Computed values

monoclinic ordered La$_3$PSe$_{1.5}$S$_{0.5}$ (C2)
functional: r2SCAN
cell volume (24 atoms): 666.6 Å³

IrBiSb (P21/c)
functional: r2SCAN
cell volume (12 atoms): 284.9 Å³
volume per atom: 23.74 Å³

tetragonal CsAg$_2$PS$_4$ (I$\bar{4}$2m)
functional: optB88-vdW
cell volume (16 atoms): 398.4 Å³

CaMnTeO6 (P312)
functional: r²SCAN+U
cell volume: 111.7 Å³
number of formula units Z: 1

L12 AuTi$_3$
functional: PBEsol
cell volume (4 atoms): 64.83 Å³

diamond (carbon)
functional: Tersoff (force field)
cell volume (8 atoms): 45.34 Å³

tetragonal ordered PbSe$_{0.5}$S$_{0.5}$ (P4/mmm)
functional: AM05
cell volume: 111.9 Å³
number of atoms in the cell: 4
volume per atom: 27.98 Å³

HgIn (R-3m)
functional: r2SCAN
cell volume (hexagonal axes, Z = 3): 154.6 Å³

monoclinic AlBN$_2$ (Cm)
functional: PET-OMat-S (machine-learned potential)
cell volume: 141.4 Å³
number of formula units Z: 4

rhombohedral Ta$_2$VB$_4$C (R$\bar{3}$m)
functional: r2SCAN
cell volume (hexagonal axes): 218.2 Å³
number of atoms in the cell: 24
volume per atom: 9.090 Å³

tetragonal In$_3$As$_2$Sb (I$\bar{4}$m2)
functional: WC
cell volume: 367.6 Å³
number of formula units Z: 2

cubic GdRh$_2$ (Fd$\bar{3}$m)
functional: HSE06+D3
cell volume: 403.4 Å³
number of formula units Z: 8

Er2UO6 (Immm)
functional: r2SCAN
cell volume (18 atoms): 218.9 Å³
volume per atom: 12.16 Å³

trigonal In$_5$AlP$_3$As$_3$ (P3m1)
functional: PBEsol
cell volume: 310.4 Å³
number of atoms in the cell: 12
volume per atom: 25.87 Å³

rhombohedral NiAu (R$\bar{3}$m)
functional: PBEsol
cell volume (hexagonal axes, Z = 3): 83.65 Å³

Ni2TiAl (Fm-3m)
functional: OFR2
cell volume (16 atoms): 198.4 Å³

tetragonal YNiHgSi$_2$ (I$\bar{4}$m2)
functional: PBEsol
cell volume (10 atoms): 169.0 Å³

monoclinic Ca$_2$PtGeP$_4$ (C2/c)
functional: r2SCAN
cell volume: 682.6 Å³
number of atoms in the cell: 32

rhombohedral KCdN$_3$O$_6$ (R3)
functional: SevenNet-l3i5 (machine-learned potential)
cell volume (hexagonal axes): 485.7 Å³
number of atoms in the cell: 33

L12-ordered Mn$_3$Ir
functional: PET-OMATPES (a learned potential that was trained on r²SCAN), at its own relaxed structure and not DFT's
cell volume (Z = 1): 55.60 Å³
volume per atom: 13.90 Å³

full-Heusler Ni$_2$VSn
functional: HSE06
cell volume: 221.0 Å³
number of atoms in the cell: 16
volume per atom: 13.81 Å³

rhombohedral Ti$_3$FeSi$_4$ (R3)
functional: PBE
cell volume (hexagonal axes, Z = 3): 340.7 Å³

hexagonal ordered W$_{0.5}$Mo$_{0.5}$SSe (P$\bar{6}$m2)
functional: PET-OMat-S+D3(BJ) (machine-learned potential)
cell volume (6 atoms): 111.8 Å³

tetragonal Pd$_5$TlAs (P4/mmm)
functional: PBEsol
cell volume (7 atoms): 112.8 Å³

monoclinic GdMnSb$_2$O$_8$ (P2)
functional: HISS
cell volume: 142.3 Å³
number of formula units Z: 1
volume per atom: 11.86 Å³

orthorhombic LiSrLaO$_3$ (Pnma)
functional: r2SCAN
cell volume (Z = 4): 332.2 Å³

rhombohedral Mg$_2$FeAsO$_6$ (R3)
functional: r²SCAN+U
cell volume (hexagonal axes): 293.7 Å³
number of atoms in the cell: 30

monoclinic Ca$_2$MgTeO$_6$ (C2/m)
functional: r²SCAN+D3(BJ)-ATM
cell volume (20 atoms): 232.1 Å³

CuAl2-type dimolybdenum boride
functional: r2SCAN
cell volume (Z = 4): 145.7 Å³

rhombohedral Ta$_5$C$_3$P$_2$ (R$\bar{3}$m)
functional: r²SCAN+SOC
cell volume (hexagonal axes): 386.5 Å³
number of atoms in the cell: 30

hexagonal Lu$_2$Rh$_3$Sn (P6$_3$/mmc)
functional: r2SCAN
cell volume: 219.5 Å³
number of formula units Z: 2

GeSi5 (C2/m)
functional: GFN1-xTB (tight binding)
cell volume (Z = 4): 535.8 Å³